Simulation summary

crystal  symmetry  system  method  result
Ca4SiBi  C2/c  -  DFT-r2SCAN  E_above_hull 93 meV per atom; cohesion energy 3.19 eV per atom; electronic DOS g(E_F) 0.24 per eV per atom; bare Sommerfeld coefficient 3.36 mJ/(mol K²); crystal density 3.44 g/cm^3; formation energy E_f calculated with spin–orbit coupling (SOC) -0.633 eV per atom
NiAu₄  I4/m, tetragonal  -  PBEsol+DMFT  Sommerfeld constant 10.145 mJ/(mol K²)
ordered NbSe₀.₅S₀.₅  Cm, monoclinic  -  PBEsol+DMFT  Sommerfeld constant 3.718 mJ/(mol K²)
Ba₂Au₄Ge₃As  P4̄m2, tetragonal  -  DFT-r2SCAN  E_above_hull 71 meV per atom; cohesion energy 3.77 eV per atom; electronic DOS g(E_F) 0.44 per eV per atom; bare Sommerfeld coefficient 10.5 mJ/(mol K²); crystal density 9.82 g/cm^3; formation energy E_f calculated with spin–orbit coupling (SOC) -0.559 eV per atom
SrIn₃  Cmcm, orthorhombic  -  DFT-r2SCAN  E_above_hull 37 meV per atom; cohesion energy 2.70 eV per atom; electronic DOS g(E_F) 0.44 per eV per atom; bare Sommerfeld coefficient 4.12 mJ/(mol K²); crystal density 6.23 g/cm^3
Y₃Au₃Sb₄  I4̄3d, cubic  -  DFT-r2SCAN  vibrational contribution to the entropy at 50 K 69 J/(mol K); vibrational contribution to the entropy at 100 K 182 J/(mol K); vibrational contribution to the entropy at 200 K 336 J/(mol K); vibrational contribution to the entropy at 298 K 431 J/(mol K); vibrational contribution to the entropy at 600 K 603 J/(mol K); vibrational contribution to the entropy at 1000 K 730 J/(mol K)
PtSn₂V₂S₁₀  P3̄m1, trigonal  -  PBEsol+DMFT  Sommerfeld constant 71.85 mJ/(mol K²)
Fe₂Mo (101̄0)  P6₃/mmc, hexagonal  film thickness 8.0 Å  PBEsol+DMFT  Sommerfeld constant 27.864 mJ/(mol K²)